Simulation summary

r2SCAN meta-GGA run on BaBiSbSe2 [P3m1] finished: ΔE_f = -1.05 eV/atom
r2SCAN meta-GGA run on Sc4CN [No. 10] finished: interstitial electron count per f.u. = 0.22
HSE06 with spin–orbit coupling run on HfSnO3 [No. 148], mobile holes (h⁺) finished: absolute Seebeck coefficient S(T = 900 K) at doping level N = 1e+18 cm⁻³ = 557 μV K⁻¹, absolute Seebeck coefficient S(T = 900 K) at doping level N = 1e+19 cm⁻³ = 360 μV K⁻¹, absolute Seebeck coefficient S(T = 900 K) at doping level N = 1e+20 cm⁻³ = 175 μV K⁻¹
r2SCAN+rVV10 run on melt-quenched amorphous Al19.6Zr7.5Si7.2Mg3.4O62.3 (remark: a learned potential made the glass) finished: clamped-ion relative permittivity = 3.07, ε(0) = 9.94
r2SCAN+U+rVV10 run on Pb2MnCl6 [No. 136] finished: E_hull = 70 meV atom⁻¹, ρ_calc = 4.32 g/cm3, ΔE_f with SOC = -1.331 eV/atom
r2SCAN meta-GGA run on Au4BiSb [No. 216] finished: imaginary dielectric function ε_2 (interband only) at 0.5 eV = 29, imaginary dielectric function ε_2 (interband only) at 0.75 eV = 39, imaginary dielectric function ε_2 (interband only) at 1 eV = 46, imaginary dielectric function ε_2 (interband only) at 1.25 eV = 30, imaginary dielectric function ε_2 (interband only) at 1.5 eV = 24, imaginary dielectric function ε_2 (interband only) at 2 eV = 21
r2SCAN+rVV10 run on Nb3Au(100) [Pm-3n]/tellurium dioxide (100) [P41212] interface (remark: this method failed a lab check: work of separation) finished: ideal work of separation (W_sep) = 4.12 J/m^2
r2SCAN meta-GGA run on LaAu2As2 [Cmcm] finished: DOS at the Fermi level (SOC included) = 0.34 per eV per atom
r2SCAN meta-GGA run on PdSiSb [P21/c] finished: rigidity modulus = 56.0 GPa, Young's modulus E = 144 GPa, Poisson's ratio (μ) = 0.28, ρ_calc = 7.24 g/cm3, bulk modulus = 107 GPa, universal anisotropy index A^U = 1.5
r2SCAN meta-GGA run on Ta2Nb5Fe [No. 55] finished: mean-field ordering temperature = 467 K, θ_CW = 396 K, spin wave (SW) bandwidth W_SW = 208 meV
r2SCAN+rVV10 run on Rb2Sc2SnS6 [No. 12] finished: computed direct band gap = 2.03 eV, computed band gap with SOC = 1.55 eV
r2SCAN+rVV10 run on KTaI3Cl3 [R3m] finished: effective mass of electrons = 1.40 m0